r2SCAN run on Cu2ZrTe2S [C2/m] finished: volume of the conventional unit cell = 565.7 Å³, number of formula units Z = 4
PBEsol run on ZrRuZn2 [P4/mmm] finished: volume of the conventional unit cell = 61.53 Å³, number of formula units Z = 1
PBE run on ZnZr(BO3)2 [R-3] finished: volume of the conventional unit cell (hexagonal axes, Z = 3) = 307.2 Å³
HSE06 run on TaIrGe [F-43m] finished: volume of the conventional unit cell (12 atoms) = 212.8 Å³
PBE run on NaYSn [P6_3/mmc] finished: volume of the conventional unit cell = 162.7 Å³, number of formula units Z = 2
LDA run on NiW3 [Fm-3m] finished: volume of the conventional unit cell (16 atoms) = 227.0 Å³
r2SCAN run on K4Pt2TeSe3 [Cm] finished: volume of the conventional unit cell (20 atoms) = 571.0 Å³
PBEsol run on CaAu2SiSTe3 [Cm] finished: volume of the conventional unit cell (16 atoms) = 440.4 Å³
PET-MAD-S 1.6 (machine-learned potential) run on Ca2Zn5O7 [R3m] finished: volume of the conventional unit cell (hexagonal axes) = 556.8 Å³, number of formula units Z = 3
CHGNet 0.3.0 (machine-learned potential) run on alpha-Sn [Fd-3m] finished: volume of the conventional unit cell = 294.9 Å³, number of atoms in the cell = 8
r2SCAN run on Ti5GeSb2 [I4/mcm] finished: volume of the conventional unit cell = 561.3 Å³, number of atoms in the cell = 32, volume per atom = 17.54 Å³
r2SCAN run on W4Mo3 [I4/mmm] finished: volume of the conventional unit cell = 221.8 Å³, number of formula units Z = 2
MACE-MPA-0 (machine-learned potential) run on Rh6MnCuGa8 [I4/mmm] finished: volume of the conventional unit cell = 447.5 Å³, number of formula units Z = 2, volume per atom = 13.99 Å³
r2SCAN run on BeCdPb2As4 [C2] finished: volume of the conventional unit cell (Z = 2) = 424.5 Å³
PET-OMat-S (machine-learned potential) run on NaYSSe [R3m] finished: volume of the conventional unit cell (hexagonal axes) = 293.4 Å³, number of atoms in the cell = 12, volume per atom = 24.45 Å³
r2SCAN run on ScNb4GaB2 [I4/mcm] finished: volume of the conventional unit cell = 471.0 Å³, number of atoms in the cell = 32, volume per atom = 14.72 Å³
PW91 run on Ni6TaGeSi [P-6] finished: volume of the conventional unit cell (Z = 1) = 110.6 Å³
r2SCAN run on CaPdGaGe [R3m] finished: volume of the conventional unit cell (hexagonal axes, 12 atoms) = 251.2 Å³
r2SCAN run on BeB2 [P63/mmc] finished: volume of the conventional unit cell = 38.88 Å³, number of atoms in the cell = 6, volume per atom = 6.480 Å³
r2SCAN run on Sc4ZrTaCo6 [I4/mmm] finished: volume of the conventional unit cell = 373.5 Å³, number of formula units Z = 2
PBE run on NaVO2S [P4/mmm] finished: volume of the conventional unit cell = 67.85 Å³, number of formula units Z = 1
r²SCAN+U run on GdAlWO6 [P312] finished: volume of the conventional unit cell = 108.3 Å³, number of formula units Z = 1
PBE run on strontium boride [Pm-3m] finished: volume of the conventional unit cell = 73.92 Å³, number of formula units Z = 1
PBEsol run on RhPt [R-3m] finished: volume of the conventional unit cell (hexagonal axes, 6 atoms) = 85.57 Å³